{"compound": "Sc2BiS", "space_group": "C2/m, #12", "method": "r2SCAN+SOC", "DOS within ~0.4 eV of EF [states/eV per atom]": 0.517}
{"compound": "Zr5Sb3S", "space_group": "P-31m, #162", "system": "neutral missing Sb atom, 54-atom cell", "method": "DFT-r2SCAN", "DOS within ~0.4 eV of EF [states/eV per atom]": 0.561}
{"compound": "L10 AuCu", "space_group": "P4/mmm, #123", "method": "DFT-HSE06", "DOS within ~0.4 eV of EF [states/eV per atom]": 0.239}
{"compound": "TaPt3Se8", "space_group": "C2/m, #12", "system": "at 6 GPa", "method": "r2SCAN+rVV10", "DOS within ~0.4 eV of EF [states/eV per atom]": 0.313}
{"compound": "ordered Zr2Si0.5Ge0.5", "space_group": "I422, #97", "method": "DFT-PBEsol", "DOS within ~0.4 eV of EF [states/eV per atom]": 0.575, "highest Γ-point phonon frequency of the simulation cell [cm^-1]": 325.1, "ΔH_mix relative to Zr2Si (I4/mcm) and Zr2Ge (I4/mcm) [meV per atom]": 2.696}
{"compound": "ordered CuGa0.5Al1.5", "space_group": "P-4m2, #115", "system": "substitutional Au on the Cu site, 1 in 8", "method": "DFT-PBEsol", "DOS within ~0.4 eV of EF [states/eV per atom]": 0.285}
{"compound": "B7N5P2", "space_group": "R3m, #160", "method": "DFT-PBEsol", "DOS within ~0.4 eV of EF [states/eV per atom]": 0.071}
{"compound": "hexagonal Pd2Ge", "system": "substitutional Pb on the Pd site (11-fold site), 5.56% Pb", "method": "DFT-PBEsol", "DOS within ~0.4 eV of EF [states/eV per atom]": 0.247}
{"compound": "Mg2CdSc6Zn3", "space_group": "Cmmm, #65", "method": "DFT-PBEsol", "DOS within ~0.4 eV of EF [states/eV per atom]": 0.917}
{"compound": "Co2Zn2SnGe", "space_group": "Amm2, #38", "system": "1 + 1 superlattice", "method": "rMS-RPBEl", "DOS within ~0.4 eV of EF [states/eV per atom]": 0.585}
{"compound": "VAgCd2", "space_group": "P4/mmm", "method": "DFT (LDA)", "DOS within ~0.4 eV of EF [states/eV per atom]": 0.771, "largest on-site spin moment [μ_B]": 2.114}
{"compound": "L12 CrPt3", "space_group": "Pm-3m", "method": "BEEF-vdW", "DOS within ~0.4 eV of EF [states/eV per atom]": 1.146, "spin polarization near EF [%]": 56.63, "largest on-site spin moment [μ_B]": 2.775, "experiment": "ordered moment = 2.22 μB (for Cr, 300 K, ordered alloy)"}